[PBE+D3] SnSiO4 [Cmmm]: volume of the conventional unit cell = 122.5 Å³, number of formula units Z = 2
[r2SCAN meta-GGA] SrLa2YFe [P4/mmm]: volume of the conventional unit cell = 177.2 Å³, number of atoms in the cell = 5, volume per atom = 35.44 Å³
[r2SCAN meta-GGA] Sr3CaCu [Pm-3m]: volume of the conventional unit cell (5 atoms) = 225.4 Å³, volume per atom = 45.08 Å³
[r²SCAN+rVV10] RbMn4AsSe3 [Amm2]: volume of the conventional unit cell = 492.5 Å³, number of formula units Z = 2, volume per atom = 27.36 Å³